DFT results

Task: estimate the PET-OMat-S (machine-learned potential) result for Cd5S4Se in R3m.
Answer: unit-cell volume (hexagonal axes, 30 atoms) 806.3 Å³ and volume per atom 26.88 Å³

Q: What does PBE give for Ta2As3P in No. 12?
A: The unit-cell volume is 427.6 Å³ and the number of formula units Z is 4.

Task: estimate the PBEsol result for SnRhIrHf in No. 119.
Answer: unit-cell volume 132.3 Å³ and number of atoms in the cell 8

Task: estimate the r2SCAN result for Al2InP3 in No. 9.
Answer: unit-cell volume 530.4 Å³ and number of atoms in the cell 24

Task: estimate the r2SCAN+U result for PaCrBiO5 in No. 15.
Answer: unit-cell volume (32 atoms) 510.4 Å³ and volume per atom 15.95 Å³

Task: estimate the rigid-ion Morse (force field) result for AlScCu2O4 in No. 164.
Answer: unit-cell volume (Z = 1) 90.66 Å³

Q: What does PET-OMat-S (machine-learned potential) give for LaCuP2 in I-4m2?
A: The unit-cell volume (8 atoms) is 155.7 Å³ and the volume per atom is 19.46 Å³.

Task: estimate the HSE06 result for cubic perovskite YbCsCl3 in No. 221.
Answer: unit-cell volume (5 atoms) 165.7 Å³ and volume per atom 33.14 Å³

Task: estimate the rev-vdW-DF2 result for Al2B2N3Sb in No. 187.
Answer: unit-cell volume (Z = 1) 114.0 Å³

Q: What does rSCAN give for BaLi2Te2 in No. 139?
A: The unit-cell volume is 287.5 Å³ and the number of atoms in the cell is 10.

Task: estimate the r2SCAN result for CrTaB4 in No. 71.
Answer: unit-cell volume 104.0 Å³ and number of atoms in the cell 12

Q: What does r2SCAN+rVV10 give for GdSe2S in Cmcm?
A: The unit-cell volume (16 atoms) is 355.5 Å³ and the volume per atom is 22.22 Å³.

Q: What does PBEsol give for B27 iron monoboride?
A: The unit-cell volume (8 atoms) is 62.46 Å³.

Q: What does PET-OMat-S+D3(BJ) (machine-learned potential) give for t-sodium thiophosphate?
A: The unit-cell volume (16 atoms) is 323.3 Å³.

Q: What does PET-MAD-S 1.6 (machine-learned potential) give for ScGaAlN3 in P3m1?
A: The unit-cell volume (6 atoms) is 57.75 Å³.

Q: What does SevenNet-l3i5 (machine-learned potential) give for PtBa2O2F2 in No. 139?
A: The unit-cell volume (14 atoms) is 253.6 Å³.

Q: What does r2SCAN+U+rVV10 give for Ti2KCl7 in No. 11?
A: The unit-cell volume is 499.0 Å³ and the number of formula units Z is 2.

Task: estimate the r2SCAN result for Co2RuGaC in P4/mmm.
Answer: unit-cell volume (5 atoms) 56.00 Å³

Q: What does revPBE0 give for Sn2Pb3Se2Te3 in R3m?
A: The unit-cell volume (hexagonal axes) is 963.2 Å³ and the number of atoms in the cell is 30.

Task: estimate the PET-OMat-S (machine-learned potential) result for AlGa3NSb3 in No. 25.
Answer: unit-cell volume 191.1 Å³, number of formula units Z 1 and volume per atom 23.89 Å³

Task: estimate the r2SCAN result for Hg2CdMgTe4 in No. 111.
Answer: unit-cell volume 279.9 Å³ and number of formula units Z 1

Q: What does r2SCAN+rVV10 give for ZnGa2Te4 (zinc gallium telluride) in No. 121?
A: The unit-cell volume (14 atoms) is 419.2 Å³.

Task: estimate the PBEsol result for hexagonal titanium diboride.
Answer: unit-cell volume 25.11 Å³ and number of formula units Z 1

Task: estimate the revTPSS result for MoZr2Hg in No. 123.
Answer: unit-cell volume 78.91 Å³ and number of formula units Z 1